Simulation summary

rock-salt LaSe in Fm-3m by r²SCAN, harmonic → top of the phonon spectrum by r2SCAN 180 cm⁻¹, lowest phonon among the waves that double the cell (negative if imaginary) by r2SCAN 67 cm⁻¹, ratio of the lowest phonon gap's upper edge to its lower by r2SCAN (1 if there is no gap) 1.467
At2 Sn1, freestanding sheet, double layer, interlayer rotation 180°, At at the Sn top site by sX-LDA → calculated band gap 1.89 eV
Co2 Ru1 Sc3 Sn3 in P-62m by r²SCAN → plasma frequency 1.75 eV, rms Fermi velocity 1.92 ×10⁵ m/s, resistivity times mean free path 33.9 ×10⁻¹⁶ Ω m², lowest plasma frequency 1.44 eV, highest plasma frequency 1.88 eV, resistivity times mean free path along best axis 30.2 ×10⁻¹⁶ Ω m²
Nb(110) grown on CaF2(111) by r²SCAN+rVV10 (remark: this method failed a lab check: work of separation) → work of separation 0.540 J/m²